DFT results

Task: estimate the DFT-LDA result for AlLi2F5 (#123).
Answer: formation enthalpy -3.31 eV atom⁻¹

Q: What does r2SCAN meta-GGA give for InAlCo4Zr4 (#12)?
A: The formation enthalpy is -0.32 eV atom⁻¹.

Q: What does r2SCAN meta-GGA give for Sn2La4Sb (#122)?
A: The formation enthalpy is -1.06 eV atom⁻¹.

Q: What does r2SCAN meta-GGA give for ZrNb2Fe4Co (R3m)?
A: The formation enthalpy is -0.06 eV atom⁻¹.

Task: estimate the r2SCAN meta-GGA result for Ga4Pt6CaSr (#191).
Answer: formation enthalpy -0.95 eV atom⁻¹

Task: estimate the PET-OMat-S (machine-learned potential) result for Al7Ti2Pt5 (#65).
Answer: formation enthalpy -0.84 eV atom⁻¹

Q: What does MACE-MPA-0 (machine-learned potential) give for Hg2CdTe3 (#164)?
A: The formation enthalpy is -0.13 eV atom⁻¹.

Task: estimate the r2SCAN+U+rVV10 result for Ag6NiBr12 (R-3).
Answer: formation enthalpy -0.34 eV atom⁻¹

Task: estimate the MACE-MPA-0 (machine-learned potential) result for GaInSb2 (#8).
Answer: formation enthalpy -0.14 eV atom⁻¹

Q: What does r2SCAN+D3(BJ) give for a two-dimensional crystal of ZrSe2 (#166) (1-layer-thick film)?
A: The formation enthalpy is -1.49 eV atom⁻¹.

Q: What does PET-MAD-S 1.6 (machine-learned potential) give for MgAg3Zn3 (P63/m)?
A: The formation enthalpy is -0.10 eV atom⁻¹.

Task: estimate the r2SCAN+D3(BJ) result for NbYO4 (#63).
Answer: formation enthalpy -3.29 eV atom⁻¹

Q: What does AM05 give for ZnBaAsH (#156)?
A: The formation enthalpy is -0.76 eV atom⁻¹.

Q: What does r2SCAN+D3(BJ) give for a two-dimensional crystal of TaHf2S3Te3 (#8) (1-layer-thick film)?
A: The formation enthalpy is -1.12 eV atom⁻¹.

Task: estimate the r2SCAN meta-GGA result for InKRbF5 (#47).
Answer: formation enthalpy -2.91 eV atom⁻¹

Q: What does rVV10 give for Nb2ZnSe6 (#12)?
A: The formation enthalpy is -0.58 eV atom⁻¹.